Calculated properties

Ba2Ni3Fe8Sb2O22 (C2/m, no. 12) was studied in r2SCAN+U, where its average Bader volume per Ba atom equals 22.9 Å³, its average Bader volume per Ni atom equals 9.9 Å³, its average Bader volume per Fe atom equals 8.0 Å³, its average Bader volume per Sb atom equals 9.2 Å³ and its average Bader volume per O atom equals 12.6 Å³.
Within DFT-r2SCAN, Y2In (Pnma, no. 62) is found to have a Bader partial charge averaged over Y sites of 1.22 e and a Bader partial charge averaged over In sites of -2.44 e.
C8H32N4O16P4 (P-1, no. 2) was studied in r2SCAN+rVV10, where its distance to the convex hull equals 93 meV/atom, its cohesive energy equals 4.28 eV atom⁻¹ and its calculated density equals 1.73 g/cm³.
Rb6PbMgSc4S12 (P-1, no. 2) was studied in DFT-HSE06, where its net spin moment equals 0.00 Bohr magnetons per atom.
Within DFT-r2SCAN, Sc5As3 (P63/mcm) is found to have a maximum sphere-projected spin moment of 0.26 μ_B.
Within DFT-r2SCAN, Li2Ba3V2O7Cl4 (C2/m, no. 12) is found to have a Pugh's ratio B/G of 2.22, a longitudinal elastic wave velocity (v_l) of 4.56 km/s, a shear sound velocity of 2.42 km/s, an average elastic wave velocity v_m of 2.71 km/s, a Debye temperature of 304 K and an amorphous limit of the lattice thermal conductivity of 0.74 W/(m·K).
Cs2Bi2NpS6 (C2/m, no. 12) was studied in r2SCAN+rVV10 shifted to the HSE06 gap, where its refractive index extrapolated to infinite wavelength equals 2.42, its electronic dielectric constant equals 5.88, its n(589 nm) equals 2.59, its Δn (long-wavelength limit) equals 0.231, its Δn at 589 nm equals 0.309 and its photon energy at which the direct absorption coefficient reaches 1 μm⁻¹ equals 2.57 eV.
MnSc3N4 (Cmmm, no. 65) was studied in DFT-HSE06, where its calculated bandgap energy equals 0.60 eV.